K2AcLaSe4 [P2/m, monoclinic] by HSE06 -> unit cell volume 269.1 Å³, number of atoms in the cell 8
zinc-blende AlAs [F-43m, cubic] by SevenNet-0 (machine-learned potential) -> unit cell volume 188.0 Å³, number of formula units Z 4
Li6Ba2Mg [C2/m, monoclinic] by r2SCAN -> unit cell volume 562.1 Å³, number of atoms in the cell 18, volume per atom 31.23 Å³
PdNi2ZnSb4 [P2/m] by PBE -> unit cell volume 158.6 Å³, number of formula units Z 1
TaRuSb [F-43m] by LDA -> unit cell volume 225.4 Å³, number of formula units Z 4
Li3MoN3 [Cc, monoclinic] by r2SCANh -> unit cell volume 324.0 Å³, number of formula units Z 4, volume per atom 11.57 Å³
Hg3ZnSe2TeS [Pm] by MACE-MPA-0 (machine-learned potential) -> unit cell volume (8 atoms) 236.4 Å³
Heusler Co2FeGa by r2SCAN -> unit cell volume 182.2 Å³, number of atoms in the cell 16, volume per atom 11.39 Å³
TiMo3Sn2 [P3m1, trigonal] by r2SCAN -> unit cell volume 1689 Å³, number of atoms in the cell 78
Mo3Pt [P2/m, monoclinic] by MACE-MPA-0 (machine-learned potential) -> unit cell volume (4 atoms) 62.19 Å³
Ba2CuGaS4 [I-4] by HSE06 -> unit cell volume 394.4 Å³, number of atoms in the cell 16, volume per atom 24.65 Å³
NiPdSi [Amm2, orthorhombic] by PBEsol -> unit cell volume 225.6 Å³, number of atoms in the cell 18
BaCdP4O12 [P21/c, monoclinic] by r2SCAN -> unit cell volume (Z = 4) 1006 Å³
CoHfTiO5 [Cmc21] by PBE -> unit cell volume (32 atoms) 402.2 Å³
Ta2Re5GeB2 [P4/mbm, tetragonal] by r2SCAN -> unit cell volume 266.8 Å³, number of atoms in the cell 20
LiSrCl3 [P63/m] by r2SCAN+rVV10 -> unit cell volume 214.7 Å³, number of formula units Z 2, volume per atom 21.47 Å³